First-principles data

r²SCAN predicts that IrCaNaH6 (space group P4/nmm) (under biaxial strain of +0.8% in the (001) plane) has a strain energy of 0.307 meV per atom and a mean in-plane normal stress in the tension-positive convention of 0.771 GPa.
HSE06 predicts that a neutral gallium-on-arsenic antisite defect (site 2 of 8) in AlGa3In4As8 (space group Pm) (32-atom supercell) has a calculated ε(lowest unoccupied) − ε(highest occupied) of 0.000 eV.
r2SCAN-L gives CdPb2HgSTe3 (space group Pm) a harmonic mean of the directional hole effective masses of 0.453 mₑ.
r2SCAN+rVV10 predicts that 2H-SnS2 (space group P-3m1) has a mean Bader atomic volume of tin of 14.4 Å³ and a mean Bader atomic volume of sulfur of 27.4 Å³.
MACE-MPA-0 (machine-learned potential) predicts that As substituting for S in Sc2GeS (space group R-3m) (1 in 7) has a substitution energy of 1.34 eV.
r²SCAN predicts that CuLiO (space group I4/mmm) has a first-neighbor distance r(Cu–O) of 1.84 Å and a first-neighbor distance r(Li–O) of 1.94 Å.
r2SCAN shifted to the HSE06 gap gives BaPtAs2O8 (space group P-3) a photon energy at which the direct absorption coefficient reaches 1 μm⁻¹ of 4.46 eV, a calculated onset energy in excess of the band gap E_g of 0.19 eV, a photon energy at which the direct absorption coefficient reaches 10 μm⁻¹ of 4.67 eV, an α_dir(589 nm) of 0.00 per μm and a limiting efficiency of a 0.5-micrometre-thick solar cell based on the direct absorption spectrum of 0.0 %.
r²SCAN gives EuCs2P4O12 (space group I-4) an E_VBM − E_VBM(opposite spin) of 5.37 eV and an energy of the other spin channel's band edge above the conduction band minimum of 0.07 eV.
r2SCAN+rVV10 shifted to the HSE06 gap gives RbNdHgTe3 (space group Cmcm) (remark: 4f levels left out) a calculated onset energy in excess of the band gap E_g of 0.21 eV, a photon energy at which the direct absorption coefficient reaches 10 μm⁻¹ of 2.45 eV, an α_dir(589 nm) of 4.1 per μm and a limiting efficiency of a 0.5-micrometre-thick solar cell based on the direct absorption spectrum of 24.5 %.
r2SCAN+rVV10 gives Y2LaRb3Te6 (space group C2/m) an energy above hull (E_hull) of 4 meV per atom, a cohesive energy of the solid of 4.22 eV atom⁻¹, a mass density of 4.87 g/cm3 and a spin-orbit-corrected formation energy per atom of -1.677 eV atom⁻¹.
r²SCAN gives PdRh2CaC (space group P4/mmm) a color coordinate L* of 78, an a* (CIELAB colour) of 0.00, a CIE b* of 7 and a CIELAB chroma of 7.
the bands' velocities (r2SCAN, with PBEsol's spin-orbit correction) predicts that HfTiN (space group Cmmm) has a plasma frequency (r2SCAN, with any SOC correction) of 3.72 eV.
r²SCAN predicts that Ga4RuY2Ge2 (space group I4/mmm) has a Drude plasma frequency calculated with r2SCAN of 3.78 eV, a r2SCAN resistivity of a square wire of width 8 nm at 300 K of 55.9 uOhm cm, an electrical resistivity due to phonon scattering at 77 K, calculated with Ziman's formula and the r2SCAN functional of 7.57 uOhm cm, a Drude mean free time of electrons at 300 K from the r2SCAN functional of 7.7 fs, a phonon-limited temperature coefficient of resistivity α (300 K) of 0.356 % per K and a resistivity anisotropy ρ_max/ρ_min (r2SCAN) of 1.67.
r²SCAN gives Zn3Al2SeS5 (space group R3) an energy above hull (E_hull) of 28 meV per atom, a cohesive energy of the solid of 3.70 eV atom⁻¹ and a mass density of 3.48 g/cm3.
r2SCAN+rVV10 predicts that a-(TiO2)0.54(Ta2O5)0.241(Nb2O5)0.219 (remark: a learned potential made the glass; this method failed its lab check; its conductivities tend to be low) has an Allen–Feldman thermal conductivity κ_AF at T = 600 K of 0.953 W/(m·K).
r2SCAN with HSE06 band edges predicts that Sn on As's site in FeAs4 (space group C2221) (site 8c at 0.18 0.19 0.62) has an E(0/-) - E_VBM of 0.02 eV and an E_CBM - E(0/-) of 1.48 eV.
r2SCAN+U gives FeMn4O8 (space group C2/m) a net magnetization of 0.77 T.
r²SCAN predicts that ZnLiKSbP (space group P4/nmm) has a width of the hyperbolic energy window of 1.74 eV, a C* (CIE L*C*h) of 27, a CIELAB L* of 59, a red–green coordinate a* of 26, a CIELAB yellow-blue coordinate b* of 7 and a minimum plasma energy over polarizations of 0.22 eV.
r²SCAN predicts that TaN2 (space group Immm) has a mass density of 9.43 g/cm3, a decomposition energy (negative if stable) of 215 meV per atom, a cohesive energy of the solid of 6.76 eV atom⁻¹ and a total DOS at the Fermi energy of 0.06 per eV per atom.
r²SCAN gives FeTh2Se5 (space group C2/c) a B/G ratio of 2.54, a v_l of 3.86 km/s, a transverse sound velocity of 1.96 km/s, a v_m of 2.20 km/s, a Debye characteristic temperature of 225 K and a minimum lattice thermal conductivity κ_min of 0.51 W/(m·K).
r2SCAN+rVV10 predicts that HfTl2Br4Cl2 (space group C2/m) has a calculated direct gap E_g^dir of 3.52 eV and a calculated band gap with SOC of 3.41 eV.
r2SCAN+rVV10 gives the (010) surface of HgZn2Se3 (space group Cc) (ending in HgZnSe over Se, from the bulk band edges) an E_vac − E_VBM of 5.84 eV.
r2SCAN+rVV10 predicts that C14H18O2 (space group P-1) has a valence-band separation E_v1 − E_v2 of 0.02 eV.
PBEsol+DMFT gives TaFe4Zn (space group F-43m) a largest local d moment surviving at long times in the paramagnet of 0.992 μ_B and an instantaneous d-shell moment (maximum over sites) of 1.998 μ_B.
r2SCAN+U shifted to the HSE06 gap gives Mn2Ac3NaO9 (space group P-3m1) a long-wavelength refractive index of 2.22, a high-frequency relative permittivity of 4.91, a 589 nm refractive index of 2.29, a birefringence Δn at long wavelengths of 0.014, a birefringence Δn at 589 nm of 0.016 and a ν_d of 23.
r2SCAN+rVV10 predicts that PaCuTlSe4 (space group P21/m) has a N(E_F) of 0.13 per eV per atom.
r2SCAN+rVV10 predicts that Bi4AgLa2 (space group P-4m2) has a volume-normalised absorption cross-section of a small spherical particle in water over 400–700 nm of 16 μm²/μm³ and a volume-normalised absorption cross-section of a small spherical particle in water over 700–1350 nm of 8.2 μm²/μm³.
r2SCAN+rVV10 predicts that Ba3Bi4 (space group Cmcm) (remark: metallic, and in good metals electrons carry most of the heat) has a B/G ratio of 2.01, a v_l of 2.74 km/s, a transverse sound velocity of 1.50 km/s, a v_m of 1.67 km/s, a Debye characteristic temperature of 146 K and a minimum lattice thermal conductivity κ_min of 0.28 W/(m·K).
r²SCAN gives Sn4PdIr2 (space group R-3m) an interband contribution to ε_2 at 3 eV of 15 and an interband contribution to ε_2 at 5 eV of 8.8.
r²SCAN predicts that a La(0001) slab (space group P63/mmc) has a surface energy of 0.75 J/m2.
HSE06 predicts that CaLiAs (space group I4/mmm) has a min. optical phonon freq. at Γ (imag. as negative) of 85.11 1/cm.
HSE06 gives CuMnBr3 (space group P21/m) a magnitude of the largest Mn magnetic moment within atomic spheres of 4.55 μ_B.